Calculated properties

TaInO3 [R-3] by r2SCAN meta-GGA → unit cell volume (hexagonal axes) 528.6 Å³, number of formula units Z 6
LaPd5 [P6/mmm] by vdW-DF-C09 → unit cell volume (Z = 1) 107.5 Å³
Sn19Mn18Sc3 [Cm] by r2SCAN meta-GGA → unit cell volume (80 atoms) 1630 Å³, volume per atom 20.38 Å³
In5Th3 [Cmcm] by PET-OMat-S (machine-learned potential) → unit cell volume 898.3 Å³, number of atoms in the cell 32